First-principles data

CaCu₂As₂ (calcium copper arsenide) in P3̄m1 | GGA-PBEsol | volume: 18.6 Å³/atom